DFT-LDA gives Ti4GeSi (I422) a cell volume V (12 atoms) of 180.2 Å³. r²SCAN gives Zn3MgBa4Ge4 (Imm2) a cell volume V of 683.7 Å³, a number of formula units Z of 2 and a volume per atom of 28.49 Å³. r²SCAN gives TmPtP (P-6m2) a volume of the conventional unit cell (Z = 1) of 54.99 Å³. r2SCAN+rVV10 predicts that V2PdTe6 (C2/m) has a volume of the conventional unit cell of 458.1 Å³, a number of formula units Z of 2 and a volume per atom of 25.45 Å³. r²SCAN gives Na3CoC3O3 (P-62m) a unit-cell volume (Z = 1) of 152.1 Å³. r2SCAN+rVV10 predicts that Hf(CN2)2 (Pn-3m) has a cell volume V (14 atoms) of 409.8 Å³ and a volume per atom of 29.27 Å³. r2SCAN+rVV10 predicts that Ni4Ir2TiHfGe4 (I4mm) has a unit cell volume (24 atoms) of 330.0 Å³. HSE gives CsBrF2 (C2/m) a volume of the conventional unit cell of 258.8 Å³ and a number of atoms in the cell of 8.